- Rb2YGaBr6 (space group #148): PET-OMAD-S (machine-learned potential) volume of the unit cell (hexagonal axes) 1068 Å³, number of formula units Z 3, volume per atom 35.59 Å³
- Hf2AlN MAX phase (space group P63/mmc): r2SCAN+rVV10 volume of the unit cell (Z = 2) 124.2 Å³
- Cu3AsS4 (space group I-42m): HSE06 volume of the unit cell 295.4 Å³, number of formula units Z 2
- AgCuS (space group Cmcm): PET-OMAD-S+D3(BJ) (machine-learned potential) volume of the unit cell (12 atoms) 193.5 Å³
- O3-lithium iron(III) oxide: r2SCAN+U volume of the unit cell (hexagonal axes) 109.8 Å³, number of atoms in the cell 12
- CoAg4 (space group P-1): EAM (force field) volume of the unit cell (Z = 1) 79.61 Å³, volume per atom 15.92 Å³
- TiWAgCu2 (space group #107): rev-vdW-DF2 volume of the unit cell 146.4 Å³, number of atoms in the cell 10
- Sc3BSn (space group #221): PBEsol volume of the unit cell (Z = 1) 97.62 Å³, volume per atom 19.52 Å³
- Mn3Fe9Co2Ni (space group #8): r2SCAN (remark: doubtful) volume of the unit cell 368.1 Å³, number of atoms in the cell 30
- Sc5GeSe2S3 (space group C2/m): PET-OMAD-S (machine-learned potential) volume of the unit cell (22 atoms) 440.1 Å³
- WNbC (space group P3m1): AM05 volume of the unit cell 38.90 Å³, number of atoms in the cell 3
- B2 CoFe (space group #221): CHGNet 0.3.0 (machine-learned potential) volume of the unit cell (2 atoms) 22.78 Å³